compound  space group  method  450 nm reflectance [%]  550 nm reflectance [%]  633 nm reflectance [%]  650 nm reflectance [%]
BaCaLa2Ir  P4/mmm, #123  r2SCAN  49  54  53  54
ZrNiRhIn  F-43m  r2SCAN  48  46  38  39
Ti3Ta2B6  Cmmm, #65  r2SCAN  48  47  48  48
SrIn3Ga2  Immm, #71  r2SCAN  69  67  65  64